## ordered Mg₀.₂Zn₀.₈Cu in P4/mmm, No. 123
r²SCAN results
imaginary part of the dielectric constant due to interband transitions at 3 eV: 11
imaginary part of the dielectric constant due to interband transitions at 5 eV: 4.4

## AgScSeTe in R3̄m, No. 166
PET-OMat-S (machine-learned potential) results
min. optical phonon freq. at Γ (imag. as negative): 51.59 cm^-1

## beta-MoB2 in R-3m
r²SCAN results
remark: without LO-TO splitting
maximum zone-center phonon frequency (no LO-TO splitting): 912 cm^-1

## greenockite (CdS)
r²SCAN results
rate of change of band-gap energy with temperature at 300 K: -0.52 meV/K
band gap ZPR: -98 meV
band-gap renormalisation ΔEg at T = 300 K: -211 meV
change in band gap from 0 to 300 K: -113 meV
average electronic permittivity εel: 5.40
measured: electronic permittivity = 5.2 (wurtzite, averaged)

## BiPt₂Y₃Pr₂ in I4̄2m, No. 121
PBEsol results
ρ: 8.96 g/cm3
DOS at EF: 0.98 per eV per atom

## C₇H₁₂N₂O₃ in P1̄, No. 2
HSE06 results
calculated Eg: 5.66 eV

## GaZn₄Ba₅(110) in P4/mmm, No. 123, t_film = 5.6 Å
HSE06 results
remark: doubtful
density of states within about 0.2 eV of the Fermi energy: 0.703 states/eV per atom

## InIrZr in P6̄2m, No. 189
r²SCAN results
Bader partial charge averaged over Zr sites: 1.65 e
Bader partial charge averaged over Ir sites: -1.80 e
Bader partial charge averaged over In sites: 0.15 e

## PuNi3-type Co₃Gd
r²SCAN results
nearest-neighbour spacing d(Co–Co): 2.35 Å
first-neighbor distance r(Gd–Co): 2.93 Å

## Ga₁₂PtTb₄ in Im3̄m, No. 229
r²SCAN results
imaginary part of the dielectric constant due to interband transitions at 0.5 eV: 116
imaginary part of the dielectric constant due to interband transitions at 0.75 eV: 74
imaginary part of the dielectric constant due to interband transitions at 1 eV: 46
imaginary part of the dielectric constant due to interband transitions at 1.25 eV: 44
imaginary part of the dielectric constant due to interband transitions at 1.5 eV: 38
imaginary part of the dielectric constant due to interband transitions at 2 eV: 26

## Re₂Mg₂Te₅(011̄2) in R3̄, No. 148
r²SCAN results
surface ionization potential: 4.57 eV

## In5Ga4Sn2 in C2/m
r²SCAN results
reflectivity at 450 nm: 84 %
reflectivity at 550 nm: 84 %
reflectivity at 633 nm: 84 %
reflectivity at 650 nm: 84 %

## Cd₂Pt₃(100) in P4/m, No. 83
r²SCAN results
surface formation energy: 1.33 J/m^2

## MnMgCaO₄F in C2/c, No. 15
r²SCAN + SOC results
Mn orbital magnetic moment (spin quantization axis along b): -0.023 μB

## Ni3InAs in Pbcm
r²SCAN results
indium electric field gradient (Vzz): -13.1 ×10²¹ V/m²
(Vxx − Vyy)/Vzz at the In site: 0.28
magnitude of CQ(In): 245 MHz
highest In NQR frequency: 40.5 MHz
arsenic electric field gradient (Vzz): -9.08 ×10²¹ V/m²
(Vxx − Vyy)/Vzz at the As site: 0.30

## orthorhombic TiSm₂O₅, 300 K
r²SCAN results
phononic part of the thermal conductivity: 6.8 W/mK
lattice thermal conductivity κ_pure of isotopically pure material: 6.9 W/mK
phonon thermal conductivity for a grain size of 100 nm: 3.9 W/mK
lattice thermal diffusivity: 3.0 mm²/s
isochoric heat capacity per unit volume: 2.28 MJ/(m³ K)
anharmonic linewidth/frequency (heat-capacity-weighted, %): 2.2

## ReNaCl₆ in C2/m, No. 12
r²SCAN+rVV10 results
ΔE_hull: 34 meV per atom
E_coh: 3.29 eV/atom
ρ: 3.52 g/cm3
DFT+SOC formation energy: -1.160 eV/atom

## PtF₄ in Cmce, No. 64
r²SCAN+rVV10 results
mean Bader atomic volume of platinum: 12.0 Å3
mean Bader atomic volume of fluorine: 11.6 Å3

## H₂Hg₂O₃ in P3̄m1, No. 164
vdW-DF-cx results
C33: 84.54 GPa
C44: 1.71 GPa
νH: 0.443

## Mo₂ScAgO₈ in P3̄m1, No. 164, free holes
HSE06 + SOC results
remark: The holes are so heavy that they may hop rather than move in bands, which the calculation assumes
(PF/τ)_max (300 K): 3.9 ×10¹⁰ W/(m K² s)
(PF/τ)_max (600 K): 3.1 ×10¹⁰ W/(m K² s)
(PF/τ)_max (900 K): 2.4 ×10¹⁰ W/(m K² s)

## IrRhHf₂As₂ in Pm, No. 6, Va(Hf), crystallographic site 1a located at 0, 0, 0
r²SCAN with HSE06 band edges results
ZPL position for hole capture by a center of charge 0: 0.33 eV
lattice reorganization energy λ (h⁺ capture, initial q = 0): 0.10 eV
peak emission energy Eem for hole capture at charge 0 (if radiative): 0.23 eV
full width at half maximum of the emission band at 300 K for hole capture at charge 0: 0.17 eV

## Tl3Nd2DyTe6 in C2/m
HSE06 results
remark: 4f levels left out
calculated Eg: 0.93 eV

## ordered In₀.₅Ga₀.₅As₀.₅P₀.₅ in R3m, No. 160
r²SCAN+rVV10 results
DOS effective mass md* of the conduction band: 0.070 m_0
electron effective density of states (Nc) at 300 K: 4.7e+17 per cm³
energy offset of the second conduction band from the first: 1.22 eV
valence-band hole effective mass: 0.36 m_0
hole DOS mass mdh: 0.90 m_0
valence band effective density of states Nv at 300 K: 2.2e+19 per cm³

## C14H22Cu3O16S2 in P-1
r²SCAN+rVV10 results
elastic constant C44: 6.9 GPa
elastic constant C55: 9.9 GPa
elastic constant C66: 9.5 GPa
elastic constant C14: 1.1 GPa
elastic constant C15: 3.4 GPa
elastic constant C16: 1.5 GPa

## Ba4IrI2Br in P2/m
r²SCAN+rVV10 results
Br 4p orbital occupancy per atom: 5.8
occupied Br 4p band center relative to the Fermi level: -6.30 eV

## Cm3Si6N11 in P4bm
r²SCAN results
total spin magnetization with SOC: 6.83 μB per formula unit

## MgSeO₄ in Pnma, No. 62
r²SCAN + SOC results
valence-band spin-splitting energy: 0.00 meV
valence-band spin-splitting coefficient α: 0.00 eV Å
conduction-band spin splitting: 0.00 meV
conduction-band spin-splitting coefficient α: 0.00 eV Å

## MgTe(101̄0) contacted by TiSb₂(110)
r²SCAN+rVV10 with HSE06 band edges results
remark: this method failed a lab check: a barrier's change between two metals on one substrate
Schottky barrier Φn: 1.58 eV
Schottky barrier Φp: 1.53 eV

## NbHf₂Te₂ in I4/mmm, No. 139
r²SCAN results
ρ(300 K): 39.0 μΩ cm

## KBr₂F in P4/mmm, No. 123
r²SCAN+rVV10 results
DOS effective mass md* of the conduction band: 0.91 m_0
electron effective density of states (Nc) at 300 K: 2.2e+19 per cm³
energy offset of the second conduction band from the first: 3.79 eV
valence-band hole effective mass: 1.5 m_0
hole DOS mass mdh: 3.6 m_0
valence band effective density of states Nv at 300 K: 1.7e+20 per cm³

## Rh₂PrSi₂ in I4/mmm, No. 139
r²SCAN results
reflectance dip wavelength: 480 nm
R at the reflectance dip: 38 %

## Pd₂CoCs₂Se₄ in Fmmm, No. 69
r²SCAN+rVV10 results
Cs 5p orbital occupancy per atom: 6.0
normalized first moment of the occupied Cs 5p projected density of states about the VBM: -9.03 eV
Co 3d orbital occupancy per atom: 7.7
normalized first moment of the occupied Co 3d projected density of states about the VBM: -1.65 eV
Pd 4d orbital occupancy per atom: 9.0
normalized first moment of the occupied Pd 4d projected density of states about the VBM: -2.89 eV